First-principles data

Ba₂P₇I in P2₁/m, at T = 300 K
functional: r2SCAN+rVV10
lattice thermal conductivity along the a axis within a single 100 nm grain: 1.1 W/(m·K)
intragranular κ_lat along the b axis (grain size 100 nm): 1.1 W/(m·K)
κL ∥ c (within one 100 nm grain): 1.0 W/(m·K)

lanthanum copper sulfide (LaCu₃S₃) in R3̄, at T = 300 K
functional: r2SCAN
lattice thermal conductivity along the a axis within a single 100 nm grain: 1.2 W/(m·K)
intragranular κ_lat along the b axis (grain size 100 nm): 1.2 W/(m·K)
κL ∥ c (within one 100 nm grain): 0.95 W/(m·K)

defect chalcopyrite cobalt thiogallate, at T = 600 K
functional: r2SCAN
lattice thermal conductivity along the a axis within a single 100 nm grain: 3.9 W/(m·K)
intragranular κ_lat along the b axis (grain size 100 nm): 3.9 W/(m·K)
κL ∥ c (within one 100 nm grain): 5.1 W/(m·K)

La₂InSbO₇ in Imma, at T = 300 K
functional: r2SCAN
lattice thermal conductivity along the a axis within a single 100 nm grain: 2.9 W/(m·K)
intragranular κ_lat along the b axis (grain size 100 nm): 3.4 W/(m·K)
κL ∥ c (within one 100 nm grain): 3.0 W/(m·K)

Na5Gd4Si4O16F in I-4, at 300 K
functional: r2SCAN
lattice thermal conductivity along the a axis within a single 100 nm grain: 1.1 W/(m·K)
intragranular κ_lat along the b axis (grain size 100 nm): 1.1 W/(m·K)
κL ∥ c (within one 100 nm grain): 1.5 W/(m·K)

ZnIn₂Te₂Se₂ in C2, at T = 300 K
functional: r2SCAN+rVV10
lattice thermal conductivity along the a axis within a single 100 nm grain: 3.0 W/(m·K)
intragranular κ_lat along the b axis (grain size 100 nm): 2.1 W/(m·K)
κL ∥ c (within one 100 nm grain): 2.5 W/(m·K)

strontium indium aluminum telluride (SrInAlTe₄) in P4/nbm, at T = 300 K
functional: r2SCAN+rVV10
lattice thermal conductivity along the a axis within a single 100 nm grain: 1.0 W/(m·K)
intragranular κ_lat along the b axis (grain size 100 nm): 1.0 W/(m·K)
κL ∥ c (within one 100 nm grain): 1.6 W/(m·K)

Ti₂O(PO₄)₂ in C2/m, at T = 600 K
functional: r2SCAN
lattice thermal conductivity along the a axis within a single 100 nm grain: 2.1 W/(m·K)
intragranular κ_lat along the b axis (grain size 100 nm): 3.7 W/(m·K)
κL ∥ c (within one 100 nm grain): 1.7 W/(m·K)